First-principles data

Crystal, Space group, Method, Remark, Result
RhHf₂N₂ (rhodium hafnium nitride), I4/mmm, r2SCAN meta-GGA, -, imaginary dielectric function ε2 (interband only) at 3 eV 6.4; imaginary dielectric function ε2 (interband only) at 5 eV 11
Cs2ZrF6, P-3m1, r2SCAN meta-GGA, -, softest optical mode frequency at q = 0 (negative if unstable) 58.55 cm⁻¹
Ba-Y-Pt compound BaYPt, P4/nmm, r2SCAN meta-GGA, -, "absorption cross section per particle volume (C_abs/V) for a small sphere immersed in water, 400 to 700 nm 24 μm²/μm³; absorption cross section per particle volume (C_abs/V) for a small sphere immersed in water, 700 to 1350 nm 6.8 μm²/μm³"
β-FeSi₂ (110) with a trigonal Ag₂F (011̄1) overlayer, -, r2SCAN+rVV10 with HSE06 band edges, this method failed a lab check: a barrier's change between two metals on one substrate, n-type SBH 1.34 eV; p-type SBH 0.281 eV